{"compound": "GdYN2", "space_group": "P4/mmm", "method": "PBEsol", "unit cell volume (4 atoms) [Å³]": 58.46, "volume per atom [Å³]": 14.61}